First-principles data

With r2SCAN meta-GGA, we obtain for orthorhombic La₆Fe [#62] a La–Fe nearest-neighbor distance of 2.71 Å.